Simulation summary

formula; space group; theory; result
K2CuCl3; Pnma, #62; r2SCAN+rVV10 shifted to the HSE06 gap; "refractive index for 589 nm light polarised parallel to the a-axis 1.69; nb(589 nm) 1.72; index of refraction for c-polarized light (589 nm) 1.69"
AlPSe; C2/m, #12; r2SCAN+rVV10; "exfoliation energy normalised by in-plane area 14.6 meV/Å²; E_exfoliation 61 meV/atom; ionization potential (IP) of the isolated layer 5.19 eV; electron affinity EEA of the free-standing monolayer 4.09 eV; layer thickness between outermost atomic planes 3.29 Å"